Compound, Space group, Method, Result
6H-SiC(000-1)–TiPt8 interface, -, DFT-r2SCAN, interface energy 0.16 J/m²
ordered FeAs1.5P0.5, Pm, r2SCAN+SOC, valence spin splitting 19 meV; conduction spin splitting 8 meV